DFT results

crystal & symmetry & method & remark & result \\
\hline
orthorhombic manganese monoxide & Cmc2_1 & B3PW91 & - & magnetic moment per formula unit 0.00 μB \\
orthorhombic barium cuprate & Pnma & r2SCAN+U & - & magnetic moment 0.00 μB per formula unit \\
orthorhombic sodium metastannate & Cmcm & r2SCAN & - & net moment per formula unit 0.00 μB \\
hexagonal sodium tantalum telluride (NaTaTe2) & P6_3/mmc & r2SCAN & - & total spin moment 0.00 μB per formula unit \\
monoclinic intermetallic Fe3Ni & P2/m & MS1 & - & magnetic moment 8.65 μB per formula unit \\
cubic silver copper manganese oxide (AgCu3Mn4O12) & Im-3 & r2SCAN+U & - & magnetic moment per formula unit 1.70 μB \\
monoclinic hafnium copper gallium antimonide (Hf10CuGa2Sb5) & Cm & r2SCAN+rVV10 & - & total magnetic moment 0.00 μB per formula unit \\
monoclinic iron fluoride (Fe5F12) & C2/m & PBE & - & magnetic moment per formula unit 0.00 μB \\
V3SnO8 & Immm & HSEsol & another spin order may be lower & magnetic moment per formula unit 3.0 μB \\
TlB2F7 & P-6m2 & r2SCAN0 & - & magnetic moment 0.00 μB per formula unit \\
orthorhombic rubidium copper vanadium selenide (Rb2CuVSe4) & Fddd & r2SCAN+rVV10 & - & net magnetic moment 0.00 μB per formula unit \\
orthorhombic intermetallic Nb2Au & Cmme & r2SCAN & - & total spin moment per formula unit 0.00 μB \\
Ga4SnO8 & C2/m & HSE06 & - & total spin moment 0.00 μB per formula unit \\
CuIn2O4 & Fd-3m & LDA & another spin order may be lower & magnetic moment 1.01 μB/formula unit \\
ThCr2Si2-type SrCo2P2 & - & TPSS & - & magnetic moment per formula unit 0.81 μB \\
titania(H) & - & r2SCANh & - & magnetic moment 0.00 μB/formula unit \\
monoclinic Ba2Ag2CuMgF14 & C2/c & r2SCAN & - & net moment 0.00 μB/formula unit \\
monoclinic AuSbSe2 & C2/c & r2SCAN+rVV10 & - & total spin moment 0.00 μB/formula unit \\
Fe9O11(OH)4Br & P1 & r2SCAN+U+rVV10 & the magnetic order is undecided & magnetic moment per formula unit 5.00 μB \\
cubic magnesium cadmium sulfide (Mg3CdS4) & P-43m & HSEsol & - & magnetic moment 0.00 μB/formula unit \\
orthorhombic dimanganese nitride & Pnnm & revTPSS & another spin order may be lower & net moment 4.46 μB per formula unit \\
orthorhombic intermetallic RaSr2Bi2 & Pnma & r2SCAN+rVV10 & - & total magnetic moment 0.00 μB per formula unit \\
rhombohedral cobalt iron nitride (CoFeN2) & R3m & r2SCAN & - & net magnetic moment 0.00 μB/formula unit \\
trigonal Zr2CBr2 & P-3m1 & r2SCAN & - & net moment 0.00 μB per formula unit \\
lacunar spinel GaV4Se8 & F-43m & LAK & - & total magnetic moment per formula unit 5.01 μB \\
monoclinic barium calcium tin oxide (Ba7Ca8SnO16) & Pm & r2SCAN0 & - & total magnetic moment per formula unit 0.00 μB \\
rhombohedral InAl(BO3)2 & R-3 & r2SCAN & - & magnetic moment 0.00 μB/formula unit \\
BaCr2P2O10 & Fddd & r2SCAN & another spin order may be lower & total magnetic moment 4.00 μB/formula unit \\
fresnoite-type K2V3O8 & - & HSE06 & the magnetic order is undecided & magnetic moment 1.00 μB per formula unit \\
LiCa6Ni5N6 & Pmmm & r2SCAN & - & magnetic moment per formula unit 0.00 μB \\
orthorhombic cesium gadolinium zinc telluride (CsGdZnTe3) & Cmcm & PBE & in its own antiferromagnetic order & magnetic moment per formula unit 0.00 μB \\
monoclinic SrZrGeO5 & C2/c & r2SCAN & - & magnetic moment per formula unit 0.00 μB \\